Task: estimate the r2SCAN+rVV10 result for BiHgO3 (R-3c, rhombohedral).
Answer: unit-cell volume (hexagonal axes, 30 atoms) 439.2 Å³ and volume per atom 14.64 Å³

Q: What does HSE06+D3 give for CH7P7O4 (Pc, monoclinic)?
A: The unit-cell volume (Z = 2) is 561.4 Å³ and the volume per atom is 14.77 Å³.

Q: What does GFN1-xTB (tight binding) give for Ti2CN (Cmmm, orthorhombic)?
A: The unit-cell volume is 76.16 Å³ and the number of formula units Z is 2.

Task: estimate the DFT-r2SCAN result for TiCoSi (P6_3mc, hexagonal).
Answer: unit-cell volume (6 atoms) 78.41 Å³

Q: What does rSCAN give for face-centered cubic Cu?
A: The unit-cell volume is 45.87 Å³ and the number of atoms in the cell is 4.

Task: estimate the DFT-r2SCAN result for In2GaP2As (P3m1, trigonal).
Answer: unit-cell volume 148.5 Å³ and number of atoms in the cell 6

Task: estimate the DFT-r2SCAN result for Sr2Pt3Ga5 (Ibam, orthorhombic).
Answer: unit-cell volume (40 atoms) 786.0 Å³

Q: What does DFT-r2SCAN give for L10 FePd (P4/mmm, tetragonal)?
A: The unit-cell volume is 27.38 Å³, the number of atoms in the cell is 2 and the volume per atom is 13.69 Å³.

Task: estimate the PET-OMat-S (machine-learned potential) result for InSc4N5 (I4/m, tetragonal).
Answer: unit-cell volume 236.6 Å³ and number of formula units Z 2

Q: What does r2SCAN+rVV10 give for In2TeS5 (P-1)?
A: The unit-cell volume is 777.0 Å³ and the number of atoms in the cell is 32.

Task: estimate the DFT-r2SCAN result for CsAg2Bi (Pmmn, orthorhombic).
Answer: unit-cell volume (Z = 2) 277.0 Å³

Q: What does DFT-r2SCAN give for GdMgOsB6 (P2/m, monoclinic)?
A: The unit-cell volume is 184.0 Å³ and the number of atoms in the cell is 18.